Computed values

[GGA-PBEsol] Al2GaInN4 (Amm2): unit cell volume (16 atoms) = 190.0 Å³
[GFN1-xTB (tight binding)] Al2Ga4As3P3 (C2): unit cell volume = 540.4 Å³, number of formula units Z = 2, volume per atom = 22.52 Å³
[r²SCAN] SrCu2GeSb2 (P-3m1): volume of the conventional unit cell (6 atoms) = 136.2 Å³, volume per atom = 22.69 Å³
[MS0] Al2AgAsSe2 (I-4m2): cell volume V (Z = 2) = 289.6 Å³